Computed values

[RPA@r2SCAN] NiAg₂ in No. 139: formation energy from the elements = 0.2 eV/atom
[r2SCAN] V₁₅MoFe₄ in No. 123: average partial charge on vanadium by Bader partitioning = 0.35 e, average partial charge on molybdenum by Bader partitioning = -1.02 e, average partial charge on iron by Bader partitioning = -1.07 e
[r2SCAN] EuSnTeO₆ in No. 149: Eu 5d partial density of states at the Fermi level per eV per Eu atom = 0.007, Eu 4f partial density of states at the Fermi level per eV per Eu atom = 2.76, Sn 5s partial density of states at the Fermi level per eV per Sn atom = 0.021, Sn 5p partial density of states at the Fermi level per eV per Sn atom = 0.002, Te 5s partial density of states at the Fermi level per eV per Te atom = 0.054, Te 5p partial density of states at the Fermi level per eV per Te atom = 0.002
[r2SCAN+rVV10] orthorhombic Mo₂C (111)/SiO₂ (001) [I-42d] junction: shortest nearest-neighbor distance across the interface = 1.91 Å, interface dipole barrier = -4.82 eV
[r2SCAN] Bi₅Al₂O₁₂ in No. 12: density of states at the Fermi energy = 0.30 per eV per atom
[r2SCAN+rVV10] Sc₄Bi₂AsTe in No. 10: As 4s electron count per atom (filled states) = 1.6, E_F-referenced center of mass of the occupied As 4s partial DOS = -11.35 eV, As 4p electron count per atom (filled states) = 4.2, E_F-referenced center of mass of the occupied As 4p partial DOS = -3.30 eV, Te 5s electron count per atom (filled states) = 1.7, E_F-referenced center of mass of the occupied Te 5s partial DOS = -12.83 eV
[r2SCAN+U] Ba₃YFe₂O₈ in No. 164: average Bader volume of Ba = 24.4 Å^3, average Bader volume of Y = 11.8 Å^3, average Bader volume of Fe = 9.3 Å^3, average Bader volume of O = 15.9 Å^3
[r2SCAN] CrZn₂ in No. 12: nearest-neighbour Cr–Cr distance = 2.64 Å, nearest-neighbour Zn–Zn distance = 2.67 Å, first-neighbor distance r(Cr–Zn) = 2.68 Å
[r2SCAN] Ti₄FeAl₂O in No. 164 (remark: metallic, and in good metals electrons carry most of the heat): ratio of bulk modulus to shear modulus = 2.30, compressional wave velocity = 6.76 km s⁻¹, shear wave velocity = 3.55 km s⁻¹, Debye sound velocity v_D = 3.97 km s⁻¹, Debye temperature (Θ_D) = 489 K, glass limit of κ_lat = 1.3 W m-1 K-1
[r2SCAN, with independent particles] V₃Al₂B₂ in No. 65: film k at 365 nm = 2.19, 365 nm refractive index (RI) of the film = 2.92
[r2SCAN+rVV10] CsCeCdSe₃ in No. 63: Cd 4d-band center vs. VBM (occupied states) = -9.27 eV, Se 4p electron count per atom (filled states) = 4.9, Se 4p-band center vs. VBM (occupied states) = -2.70 eV
[r2SCAN] SrVO₃Cl in No. 62, temperature: 300 K: κ-weighted median phonon group velocity for transport along the least conductive direction = 1.9 km s⁻¹, median relaxation time of heat-carrying phonons along the lowest-κ direction = 3.6 ps
[r2SCAN] Ca₂YSnO in No. 123: unscreened Drude plasma frequency ħω_p = 3.19 eV, lowest of the three principal unscreened plasma energies = 3.13 eV, lowest plasmon energy = 8.66 eV, solar absorptivity of the opaque material = 61 %, fraction of daylight transmitted by a 10-nm-thick film = 47 %, width of the photon-energy range with hyperbolic dispersion = 0.00 eV
[r2SCAN] C₂₀H₄₄N₄NiO₄P₂S₄ in No. 2: r2SCAN band gap without spin-orbit coupling = 1.86 eV
[r2SCAN] HfPdZnIn in No. 216: Hf 5d partial density of states at the Fermi level per eV per Hf atom = 0.62, Pd 4d partial density of states at the Fermi level per eV per Pd atom = 0.15, Zn 3d partial density of states at the Fermi level per eV per Zn atom = 0.009, In 5s partial density of states at the Fermi level per eV per In atom = 0.027, In 5p partial density of states at the Fermi level per eV per In atom = 0.19
[r2SCAN] ZrCu3 in Pmmn: ε_2 at 3 eV excluding the intraband (Drude) term = 12, ε_2 at 5 eV excluding the intraband (Drude) term = 11